Simulation summary

r2SCAN, against HSE06's band edges predicts that a copper interstitial (Cu$_{\mathrm{i}}$) in rhombohedral GaAl$_{7}$O$_{12}$ [R$\bar{3}$] has a donor ionization energy of 0.98 eV, a depth ΔE of the deepest defect level from the closer of E$_{c}$ and E$_{v}$ of 2.96 eV and an acceptor ionization energy ΔE$_{A}$ from the valence band edge of 6.49 eV.
r2SCAN+rVV10, against HSE06's band edges gives a hydrogen interstitial (H$_{\mathrm{i}}$) in trigonal PbSnI$_{6}$ [P$\bar{3}$m1] a donor ionization energy of 0.98 eV and a depth ΔE of the deepest defect level from the closer of E$_{c}$ and E$_{v}$ of 0.95 eV.
r2SCAN, against HSE06's band edges predicts that a hafnium dopant on a boron site (HfB) in monoclinic Zn$_{2}$BPN$_{4}$ [Pc] has a donor ionization energy of 0.84 eV, an acceptor ionization energy ΔE$_{A}$ from the valence band edge of 4.60 eV and a depth ΔE of the deepest defect level from the closer of E$_{c}$ and E$_{v}$ of 0.84 eV.
r2SCAN, against HSE06's band edges gives a carbon interstitial (C$_{\mathrm{i}}$) in monoclinic Al$_{2}$Ge$_{2}$O$_{7}$ [C2/c] a donor ionization energy of 3.28 eV, an acceptor ionization energy ΔE$_{A}$ from the valence band edge of 4.42 eV and a depth ΔE of the deepest defect level from the closer of E$_{c}$ and E$_{v}$ of 2.34 eV.
r2SCAN, against HSE06's band edges predicts that an antimony dopant on a tin site (SbSn) in orthorhombic Ca$_{3}$Sn$_{2}$O$_{7}$ [Cmc2$_{1}$] has a donor ionization energy of 0.55 eV and a depth ΔE of the deepest defect level from the closer of E$_{c}$ and E$_{v}$ of 0.55 eV.
r2SCAN, against HSE06's band edges gives interstitial Ni in Y3BiO6 [R-3] a donor ionization energy of 2.22 eV, an acceptor ionization energy ΔE$_{A}$ from the valence band edge of 2.27 eV and a depth ΔE of the deepest defect level from the closer of E$_{c}$ and E$_{v}$ of 1.62 eV.
r2SCAN, against HSE06's band edges gives an oxygen monovacancy (VO) in cubic perovskite SrSiO$_{3}$ a donor ionization energy of 1.13 eV and a depth ΔE of the deepest defect level from the closer of E$_{c}$ and E$_{v}$ of 1.38 eV.
r2SCAN, against HSE06's band edges gives a chlorine interstitial (Cl$_{\mathrm{i}}$) in hexagonal YTa$_{7}$O$_{19}$ [P$\bar{6}$c2] a donor ionization energy of 2.83 eV, a depth ΔE of the deepest defect level from the closer of E$_{c}$ and E$_{v}$ of 1.96 eV and an acceptor ionization energy ΔE$_{A}$ from the valence band edge of 1.96 eV.
a hydrogen-like model (on r2SCAN's band mass) predicts that a chlorine interstitial (Cl$_{\mathrm{i}}$) in monoclinic SnTaO$_{3}$ [C2] (remark: a hydrogen-like estimate) has a donor ionization energy of 0.00 eV and a depth ΔE of the deepest defect level from the closer of E$_{c}$ and E$_{v}$ of 0.00 eV.
r2SCAN, against HSE06's band edges gives a mercury dopant on a boron site (HgB) in zincblende BN a donor ionization energy of 4.64 eV, an acceptor ionization energy ΔE$_{A}$ from the valence band edge of 1.97 eV and a depth ΔE of the deepest defect level from the closer of E$_{c}$ and E$_{v}$ of 1.97 eV.
r2SCAN, against HSE06's band edges gives interstitial F in Al2GeO5 [P-1] a donor ionization energy of 3.55 eV, an acceptor ionization energy ΔE$_{A}$ from the valence band edge of 2.51 eV and a depth ΔE of the deepest defect level from the closer of E$_{c}$ and E$_{v}$ of 2.51 eV.
a hydrogen-like model (on r2SCAN's band mass) gives a lithium interstitial (Li$_{\mathrm{i}}$) in tetragonal Ge$_{3}$Si [P$\bar{4}$m2] (remark: a hydrogen-like estimate) a donor ionization energy of 0.01 eV and a depth ΔE of the deepest defect level from the closer of E$_{c}$ and E$_{v}$ of 0.01 eV.
a hydrogen-like model (on r2SCAN's band mass) predicts that a magnesium interstitial (Mg$_{\mathrm{i}}$) in tetragonal GeSi$_{3}$ [P$\bar{4}$m2] (remark: a hydrogen-like estimate) has a donor ionization energy of 0.03 eV and a depth ΔE of the deepest defect level from the closer of E$_{c}$ and E$_{v}$ of 0.12 eV.
r2SCAN, against HSE06's band edges predicts that a zinc interstitial (Zn$_{\mathrm{i}}$) in orthorhombic Ca$_{5}$Zr$_{3}$F$_{22}$ [P2$_{1}$2$_{1}$2] has a donor ionization energy of 1.81 eV, an acceptor ionization energy ΔE$_{A}$ from the valence band edge of 6.86 eV and a depth ΔE of the deepest defect level from the closer of E$_{c}$ and E$_{v}$ of 1.81 eV.
r2SCAN, against HSE06's band edges predicts that Mn on Ga's site in beta-Ga2O3 [C2/m] has a donor ionization energy of 1.49 eV, an acceptor ionization energy ΔE$_{A}$ from the valence band edge of 3.68 eV and a depth ΔE of the deepest defect level from the closer of E$_{c}$ and E$_{v}$ of 1.49 eV.
r2SCAN, against HSE06's band edges gives a sodium dopant on a strontium site (NaSr) in monoclinic Sr$_{2}$BiAlO$_{6}$ [P2$_{1}$/c] a donor ionization energy of 1.72 eV, an acceptor ionization energy ΔE$_{A}$ from the valence band edge of 0.66 eV and a depth ΔE of the deepest defect level from the closer of E$_{c}$ and E$_{v}$ of 0.66 eV.
r2SCAN, against HSE06's band edges gives an antimony dopant on a tantalum site (SbTa) in orthorhombic K$_{4}$BaTa$_{6}$Si$_{4}$O$_{26}$ [Amm2] a donor ionization energy of 3.58 eV, an acceptor ionization energy ΔE$_{A}$ from the valence band edge of 4.20 eV and a depth ΔE of the deepest defect level from the closer of E$_{c}$ and E$_{v}$ of 0.95 eV.
a hydrogen-like model (on r2SCAN's band mass) predicts that interstitial H in InS [I4/mmm] (remark: a hydrogen-like estimate) has a donor ionization energy of 0.00 eV and a depth ΔE of the deepest defect level from the closer of E$_{c}$ and E$_{v}$ of 0.00 eV.
a hydrogen-like model (on r2SCAN's band mass) predicts that a sulfur interstitial (S$_{\mathrm{i}}$) in monoclinic Cd$_{5}$ZnO$_{6}$ [C2/m] (remark: a hydrogen-like estimate) has a donor ionization energy of 0.00 eV and a depth ΔE of the deepest defect level from the closer of E$_{c}$ and E$_{v}$ of 0.06 eV.
r2SCAN, against HSE06's band edges predicts that Ge on V's site in Ba2V2O7 [P-1] has a donor ionization energy of 4.63 eV, an acceptor ionization energy ΔE$_{A}$ from the valence band edge of 1.52 eV, a depth ΔE of the deepest defect level from the closer of E$_{c}$ and E$_{v}$ of 1.52 eV, a defect luminescence band maximum of 2.66 eV and a classical energy barrier to non-radiative capture at the defect of 1.84 eV.
r2SCAN, against HSE06's band edges gives Co on Ti's site in Ti2ON2 [P1] a donor ionization energy of 1.00 eV, an acceptor ionization energy ΔE$_{A}$ from the valence band edge of 1.10 eV and a depth ΔE of the deepest defect level from the closer of E$_{c}$ and E$_{v}$ of 1.00 eV.
r2SCAN, against HSE06's band edges gives a sulfur interstitial (S$_{\mathrm{i}}$) in trigonal BaSr$_{2}$O$_{3}$ [P$\bar{3}$m1] a donor ionization energy of 2.66 eV, an acceptor ionization energy ΔE$_{A}$ from the valence band edge of 2.93 eV and a depth ΔE of the deepest defect level from the closer of E$_{c}$ and E$_{v}$ of 1.49 eV.
r2SCAN+rVV10, against HSE06's band edges predicts that a nitrogen dopant on an oxygen site (NO) in monoclinic Sn$_{2}$WO$_{5}$ [C2/m] has a donor ionization energy of 2.17 eV, an acceptor ionization energy ΔE$_{A}$ from the valence band edge of 0.84 eV and a depth of the deepest energy level introduced by nitrogen of 0.84 eV.
r2SCAN, against HSE06's band edges predicts that Cd on Al's site in GaAl3P4 [P-43m] has a donor ionization energy of 2.11 eV, an acceptor ionization energy ΔE$_{A}$ from the valence band edge of 0.26 eV and a depth ΔE of the deepest defect level from the closer of E$_{c}$ and E$_{v}$ of 0.26 eV.